Formula & Symmetry & Theory & Refractive index at 589 nm in a direction 46° from the a axis & Refractive index at 589 nm for light polarized along b & Principal index of refraction at λ = 589 nm with vibration direction 28° from c \\
\hline
LiTl2PaTe4 & P2/m & r2SCAN+rVV10 shifted to the HSE06 gap & 3.60 & 3.86 & 4.14 \\